Sr2PtAuP2 (P-6m2) by r2SCAN -> interband ε_2 averaged over 800–2500 nm 12
SrCrCuAs2 (I-4m2) by r2SCAN -> interband ε_2 averaged over 800–2500 nm 11